Calculated properties

BaMgO2 (space group P4/nmm, No. 129), N(O) defect, 2c position, (x, y, z) = (0.25, 0.25, 0.66), growth chemical potentials minimizing the defect's E_form by r2SCAN with HSE06 band edges -> formation energy with Fermi level at valence band top (charge 0) 1.23 eV, formation energy with Fermi level at valence band top (charge -1) 3.75 eV
BiGaTeO6 (space group P312), O vacancy, in the growth that favours it most by r2SCAN with HSE06 band edges (remark: further charges may be stable) -> formation energy with Fermi level at valence band top (charge +2) -1.05 eV, formation energy with Fermi level at valence band top (charge +1) 0.33 eV, formation energy with Fermi level at valence band top (charge 0) 1.38 eV
KScO2 (space group R-3m, No. 166), Mg(Sc) defect, optimal growth conditions for forming the defect by r2SCAN with HSE06 band edges (remark: further charges may be stable) -> formation energy with Fermi level at valence band top (charge +1) 1.25 eV, formation energy with Fermi level at valence band top (charge 0) 1.17 eV, formation energy with Fermi level at valence band top (charge -1) 2.22 eV
Cu6Hg3As4S12 (space group R3, No. 146), N(S) defect, 9b site (0.11, 0.34, 0.72), under growth conditions most favorable to the defect by r2SCAN with HSE06 band edges -> formation energy with Fermi level at valence band top (charge +1) 3.75 eV, formation energy with Fermi level at valence band top (charge 0) 3.04 eV, formation energy with Fermi level at valence band top (charge -1) 3.08 eV
B4 MgSe, Ce(Mg) defect, optimal growth conditions for forming the defect by r2SCAN+rVV10 with HSE06 band edges (remark: further charges may be stable) -> formation energy with Fermi level at valence band top (charge +2) -1.45 eV, formation energy with Fermi level at valence band top (charge +1) -1.19 eV, formation energy with Fermi level at valence band top (charge 0) 2.15 eV
MgGeAs2 (space group I-42d), interstitial H, in the growth that favours it most by r2SCAN with HSE06 band edges -> formation energy with Fermi level at valence band top (charge +1) 0.87 eV, formation energy with Fermi level at valence band top (charge 0) 2.33 eV, formation energy with Fermi level at valence band top (charge -1) 2.94 eV, formation energy with Fermi level at valence band top (charge -2) 4.97 eV
Mg6GeO8 (space group Fm-3m, No. 225), V(O) defect, 24e site at (0.23, 0, 0), most favorable growth conditions for the defect by r2SCAN with HSE06 band edges (remark: further charges may be stable) -> formation energy with Fermi level at valence band top (charge +2) -3.31 eV, formation energy with Fermi level at valence band top (charge +1) -0.46 eV, formation energy with Fermi level at valence band top (charge 0) 2.96 eV
Y3TaO7 (space group C2221), F on O's site, site 8c at 0.18 0.37 0.54, in the growth that favours it most by r2SCAN with HSE06 band edges -> formation energy with Fermi level at valence band top (charge +1) -3.27 eV, formation energy with Fermi level at valence band top (charge 0) 0.64 eV, formation energy with Fermi level at valence band top (charge -1) 4.61 eV
K3Nd(PO4)2 (space group P2_1/m, No. 11), V(O) defect, 2e site at (0.94, 0.25, 0.9), most favorable growth conditions for the defect by r2SCAN with HSE06 band edges (remark: further charges may be stable; The perfect crystal gains by a distortion that a defect or a carrier set off in another calculation, so it is probably unstable at 0 K, and these numbers are for the undistorted form) -> formation energy with Fermi level at valence band top (charge +2) -3.79 eV, formation energy with Fermi level at valence band top (charge +1) -1.94 eV, formation energy with Fermi level at valence band top (charge 0) 0.78 eV
DyNiBi (space group F-43m), Te on Bi's site, in the growth that favours it most by r2SCAN with HSE06 band edges -> formation energy with Fermi level at valence band top (charge +1) 0.40 eV, formation energy with Fermi level at valence band top (charge 0) 0.69 eV
BaP10 (space group Cmc2_1, No. 36), Se(P) defect, Wyckoff position 4a at (0, 0.19, 0.58), chemical potentials most favourable to the defect by r2SCAN with HSE06 band edges -> formation energy with Fermi level at valence band top (charge +1) -0.15 eV, formation energy with Fermi level at valence band top (charge 0) 1.17 eV, formation energy with Fermi level at valence band top (charge -1) 2.50 eV
AgCoO2 (space group P6_3/mmc, No. 194), Cd(Ag) defect, Wyckoff position 2a at (0, 0, 0), chemical potentials most favourable to the defect by r2SCAN with HSE06 band edges (remark: further charges may be stable) -> formation energy with Fermi level at valence band top (charge +1) -0.58 eV, formation energy with Fermi level at valence band top (charge -1) 4.89 eV
α-quartz-type GaAsO4 (space group P3_121, No. 152), Ga(As) defect, optimal growth conditions for forming the defect by r2SCAN with HSE06 band edges -> formation energy with Fermi level at valence band top (charge +1) 3.34 eV, formation energy with Fermi level at valence band top (charge -1) 7.19 eV, formation energy with Fermi level at valence band top (charge -2) 10.44 eV
BaSr2AlO4F (space group I4/mcm, No. 140), Si(Al) defect, optimal growth conditions for forming the defect by r2SCAN with HSE06 band edges (remark: further charges may be stable) -> formation energy with Fermi level at valence band top (charge +1) -3.52 eV
In2TiO5 (space group Pnma, No. 62), Cl(O) defect, 4c position, (x, y, z) = (0.37, 0.25, 0.15), growth chemical potentials minimizing the defect's E_form by r2SCAN with HSE06 band edges (remark: further charges may be stable) -> formation energy with Fermi level at valence band top (charge +1) -1.53 eV, formation energy with Fermi level at valence band top (charge 0) 2.15 eV
CuGa2AsS2 (space group I-4m2, No. 119), V(Cu) defect, optimal growth conditions for forming the defect by r2SCAN with HSE06 band edges -> formation energy with Fermi level at valence band top (charge 0) 0.82 eV, formation energy with Fermi level at valence band top (charge -1) 0.90 eV
M'-YTaO4 (space group P2/c), interstitial Ta, in the growth that favours it most by r2SCAN with HSE06 band edges -> formation energy with Fermi level at valence band top (charge +5) -11.90 eV, formation energy with Fermi level at valence band top (charge +4) -9.29 eV, formation energy with Fermi level at valence band top (charge +3) -6.33 eV, formation energy with Fermi level at valence band top (charge +2) -3.15 eV, formation energy with Fermi level at valence band top (charge 0) 4.88 eV
NaYRuH6 (space group F-43m, No. 216), V(Y) defect, optimal growth conditions for forming the defect by r2SCAN with HSE06 band edges (remark: further charges may be stable) -> formation energy with Fermi level at valence band top (charge -3) 13.86 eV
Ba3Hf2O7 (space group I4/mmm, No. 139), V(Hf) defect, optimal growth conditions for forming the defect by r2SCAN with HSE06 band edges -> formation energy with Fermi level at valence band top (charge 0) 6.05 eV, formation energy with Fermi level at valence band top (charge -3) 10.01 eV, formation energy with Fermi level at valence band top (charge -4) 12.02 eV
LiAlSi2O6 (space group C2/c), Li on Al's site, in the growth that favours it most by r2SCAN with HSE06 band edges (remark: further charges may be stable) -> formation energy with Fermi level at valence band top (charge 0) 4.59 eV, formation energy with Fermi level at valence band top (charge -1) 4.93 eV, formation energy with Fermi level at valence band top (charge -2) 7.66 eV
tilasite (CaMg(AsO4)F), V(As) defect, optimal growth conditions for forming the defect by r2SCAN with HSE06 band edges -> formation energy with Fermi level at valence band top (charge +3) 0.61 eV, formation energy with Fermi level at valence band top (charge +2) 1.05 eV, formation energy with Fermi level at valence band top (charge +1) 3.23 eV, formation energy with Fermi level at valence band top (charge 0) 6.22 eV, formation energy with Fermi level at valence band top (charge -1) 9.82 eV, formation energy with Fermi level at valence band top (charge -2) 13.86 eV
K2AuP (space group Cmcm, No. 63), V(Au) defect, optimal growth conditions for forming the defect by r2SCAN+rVV10 with HSE06 band edges -> formation energy with Fermi level at valence band top (charge -1) 1.54 eV
Cu3PSe2S2 (space group Pmn2_1, No. 31), As(S) defect, optimal growth conditions for forming the defect by r2SCAN with HSE06 band edges -> formation energy with Fermi level at valence band top (charge 0) 1.36 eV, formation energy with Fermi level at valence band top (charge -1) 1.51 eV
8H-ZnS, P(S) defect, 2b site (1/3, 2/3, 0.22), under the growth conditions most favorable for the defect by r2SCAN with HSE06 band edges -> formation energy with Fermi level at valence band top (charge 0) 1.22 eV, formation energy with Fermi level at valence band top (charge -1) 2.31 eV
chalcopyrite AgGaSe2, Ga(Ag) defect, optimal growth conditions for forming the defect by r2SCAN with HSE06 band edges (remark: further charges may be stable) -> formation energy with Fermi level at valence band top (charge +2) -0.56 eV, formation energy with Fermi level at valence band top (charge +1) 0.41 eV, formation energy with Fermi level at valence band top (charge 0) 1.50 eV
Cs3Al2Sb3 (space group P2_1/m, No. 11), Sb(Al) defect, optimal growth conditions for forming the defect by r2SCAN+rVV10 with HSE06 band edges -> formation energy with Fermi level at valence band top (charge +1) 0.74 eV, formation energy with Fermi level at valence band top (charge 0) 0.90 eV, formation energy with Fermi level at valence band top (charge -1) 2.04 eV, formation energy with Fermi level at valence band top (charge -2) 3.30 eV
MgZn2N2 (space group P-3m1, No. 164), C(N) defect, in equilibrium with the host's decomposition products by r2SCAN with HSE06 band edges (remark: further charges may be stable) -> formation energy with Fermi level at valence band top (charge -1) 4.88 eV
TbErAg2Se4 (space group Cmm2), Sr on Ag's site, in the growth that favours it most by r2SCAN with HSE06 band edges -> formation energy with Fermi level at valence band top (charge +1) 1.11 eV, formation energy with Fermi level at valence band top (charge 0) 2.92 eV
Mg2VN3 (space group Cmc2_1, No. 36), Mg(V) defect, optimal growth conditions for forming the defect by r2SCAN with HSE06 band edges -> formation energy with Fermi level at valence band top (charge +3) 2.07 eV, formation energy with Fermi level at valence band top (charge +2) 2.36 eV, formation energy with Fermi level at valence band top (charge 0) 4.71 eV, formation energy with Fermi level at valence band top (charge -1) 6.20 eV, formation energy with Fermi level at valence band top (charge -2) 7.60 eV
BaGa2Si2O8 (space group C2/c, No. 15), N(O) defect, 8f site at (0.14, 0.12, 0.73), most favorable growth conditions for the defect by r2SCAN with HSE06 band edges -> formation energy with Fermi level at valence band top (charge +1) 1.19 eV, formation energy with Fermi level at valence band top (charge 0) 2.62 eV, formation energy with Fermi level at valence band top (charge -1) 5.77 eV
wurtzite-stannite Cu2HgGeS4 (space group Pmn2_1, No. 31), Li(Hg) defect, optimal growth conditions for forming the defect by r2SCAN with HSE06 band edges -> formation energy with Fermi level at valence band top (charge 0) 0.73 eV, formation energy with Fermi level at valence band top (charge -1) 0.78 eV
Zr3TiO8 (space group I-42m, No. 121), Al(Ti) defect, optimal growth conditions for forming the defect by r2SCAN with HSE06 band edges -> formation energy with Fermi level at valence band top (charge -1) 2.62 eV